Simulation summary

SbScSeTe₂ (Cm); PBE+D3(BJ); cell volume 556.9 Å³; number of formula units Z 4
GaP (R-3m); DFT-LDA; cell volume (hexagonal axes, Z = 6) 241.0 Å³; volume per atom 20.08 Å³